DFT results

Calculations on CsCuSe4 (space group P212121, orthorhombic) with r2SCAN+rVV10 yield a conventional cell volume (24 atoms) of 687.4 Å³. Calculations on ordered InSe0.25S0.75 (space group Cm, monoclinic) with rev-vdW-DF2 yield a conventional cell volume (16 atoms) of 442.3 Å³. With r²SCAN, we obtain for Zn3GaO4 (space group I-42m) a conventional cell volume of 194.1 Å³ and a number of formula units Z of 2. Calculations on tetragonal zircon BiVO4 with r²SCAN yield a conventional cell volume of 344.8 Å³ and a number of atoms in the cell of 24. Calculations on SrHfO3 (space group Amm2, orthorhombic) with PBEsol yield a conventional cell volume of 137.6 Å³ and a number of formula units Z of 2. Calculations on famatinite Cu3SbS4 (space group I-42m, tetragonal) with BLYP yield a conventional cell volume of 350.1 Å³, a number of atoms in the cell of 16 and a volume per atom of 21.88 Å³. With r²SCAN, we obtain for CsPbBr3 (space group R-3c) a conventional cell volume (hexagonal axes, 30 atoms) of 1229 Å³ and a volume per atom of 40.97 Å³. Calculations on CsKSnN2 (space group P-4m2) with PBEsol yield a conventional cell volume (Z = 1) of 127.3 Å³. With r2SCAN+rVV10, we obtain for Ag2PdO2 (space group Immm, orthorhombic) a conventional cell volume (Z = 2) of 134.1 Å³. Calculations on ScBN2 (space group P-6m2) with optB88-vdW yield a conventional cell volume (Z = 1) of 44.44 Å³. Calculations on PbSnMo2S6 (space group Pc) with r²SCAN yield a conventional cell volume of 443.4 Å³, a number of formula units Z of 2 and a volume per atom of 22.17 Å³. Calculations on MgSiN2 (space group Cm, monoclinic) with PBEsol yield a conventional cell volume (Z = 4) of 170.8 Å³ and a volume per atom of 10.68 Å³. With r²SCAN, we obtain for Rb2Cu2MnS4 (space group P42/mcm) a conventional cell volume (18 atoms) of 405.7 Å³. Calculations on KTh2Se6 (space group Immm, orthorhombic) with r2SCAN+rVV10 yield a conventional cell volume (18 atoms) of 511.7 Å³. Calculations on MgHgZnTe3 (space group P3m1) with PBE yield a conventional cell volume of 204.2 Å³, a number of formula units Z of 1 and a volume per atom of 34.03 Å³. Calculations on Sr2CrHfO6 (space group Fm-3m) with SevenNet-0 (machine-learned potential) yield a conventional cell volume of 512.0 Å³ and a number of atoms in the cell of 40. Calculations on Al4PSb3 (space group I-42m) with LDA yield a conventional cell volume of 416.0 Å³, a number of formula units Z of 2 and a volume per atom of 26.00 Å³. With revPBE0+SOC, we obtain for MgZrF6 (space group R-3, rhombohedral) a conventional cell volume (hexagonal axes) of 391.2 Å³ and a number of atoms in the cell of 24. With r2SCAN+rVV10, we obtain for Cr2IrSe5 (space group P21/m, monoclinic) a conventional cell volume (64 atoms) of 1266 Å³. Calculations on GaIn3PSb2As (space group Pm, monoclinic) with PET-OMat-S (machine-learned potential) yield a conventional cell volume of 243.7 Å³ and a number of formula units Z of 1. With PBEsol, we obtain for HfNb2NiSi4 (space group Pm, monoclinic) a conventional cell volume (Z = 1) of 118.6 Å³. With AM05, we obtain for Cd2SnS3 (space group Immm, orthorhombic) a conventional cell volume of 255.7 Å³ and a number of atoms in the cell of 12. With rev-vdW-DF2, we obtain for AsFeO2S (space group Pmm2, orthorhombic) a conventional cell volume of 71.43 Å³ and a number of atoms in the cell of 5. With PBEsol, we obtain for SrTe2 (space group C2/c) a conventional cell volume (12 atoms) of 421.0 Å³ and a volume per atom of 35.09 Å³.